Calculated properties

Calculations on Li on the Zr site in a-ZrO$_2$ (site-averaged) with HSE06 (remark: this method missed its lab check; a learned potential made the glass) yield an E$_{vert}$(-2→-3) referenced to the valence band maximum of 2.87 eV and a vertical defect level below E$_c$, charge state -2 to -3 of 2.33 eV.

With HSE06, we obtain for La on the Si site in a-Si$_2$N$_2$O (site-averaged) (remark: this method missed its lab check in oxides; a learned potential made the glass) an E$_{vert}$(0→-1) referenced to the valence band maximum of 2.08 eV and a vertical defect level below E$_c$, charge state 0 to -1 of 2.70 eV.

Calculations on interstitial Br in a-Al$_2$O$_3$ (site-averaged) with HSE06 (remark: this method missed its lab check; a learned potential made the glass) yield an E$_{vert}$(+1→0) referenced to the valence band maximum of 5.25 eV, a vertical defect level below E$_c$, charge state +1 to 0 of 0.22 eV, an E$_{vert}$(0→-1) referenced to the valence band maximum of 3.61 eV and a vertical defect level below E$_c$, charge state 0 to -1 of 1.86 eV.

With HSE06, we obtain for interstitial C in a-Sc$_2$O$_3$ (site-averaged) (remark: this method missed its lab check; a learned potential made the glass) an E$_{vert}$(-4→-3) referenced to the valence band maximum of 2.73 eV and a vertical defect level below E$_c$, charge state -4 to -3 of 2.76 eV.

With HSE06, we obtain for Sn on Hf's site in amorphous HfO2 (mean over sites) (remark: this method missed its lab check; a learned potential made the glass) an E$_{vert}$(-1→0) referenced to the valence band maximum of 2.46 eV, a vertical defect level below E$_c$, charge state -1 to 0 of 3.16 eV, an E$_{vert}$(-1→-2) referenced to the valence band maximum of 4.74 eV, a vertical defect level below E$_c$, charge state -1 to -2 of 0.88 eV, an E$_{vert}$(-2→-1) referenced to the valence band maximum of 1.53 eV and a vertical defect level below E$_c$, charge state -2 to -1 of 4.09 eV.

With HSE06, we obtain for interstitial Cl in amorphous WO3 (mean over sites) (remark: this method missed its lab check; a learned potential made the glass; often inside a band) an E$_{vert}$(0→-1) referenced to the valence band maximum of 3.59 eV and a vertical defect level below E$_c$, charge state 0 to -1 of 0.17 eV.

With HSE06, we obtain for Cl on O's site in amorphous HfSiO4 (mean over sites) (remark: this method missed its lab check; a learned potential made the glass; only 1 of 6 sites gave a value) an E$_{vert}$(-1→0) referenced to the valence band maximum of 2.58 eV and a vertical defect level below E$_c$, charge state -1 to 0 of 3.30 eV.

With HSE06, we obtain for Na on the La site in a-La$_2$O$_3$ (site-averaged) (remark: this method missed its lab check; a learned potential made the glass) an E$_{vert}$(-1→-2) referenced to the valence band maximum of 2.67 eV and a vertical defect level below E$_c$, charge state -1 to -2 of 2.08 eV.